Within DFT-PBEsol, MnCo2InN in P4/mmm, No. 123 (-0.8% uniaxial deformation along [001]) is found to have a net spin moment of 0.6 μB per atom.